Calculated properties

Compound; Space group; Case; Method; S at carrier concentration 1e+18 cm⁻³ and T = 600 K [μV K⁻¹]; S at carrier concentration 1e+19 cm⁻³ and T = 600 K [μV K⁻¹]; S at carrier concentration 1e+20 cm⁻³ and T = 600 K [μV K⁻¹]; S at carrier concentration 1e+21 cm⁻³ and T = 600 K [μV K⁻¹]
O12Rh2Se4Sr; P2/m; valence-band holes; HSE06 + SOC; 744; 546; 347; 147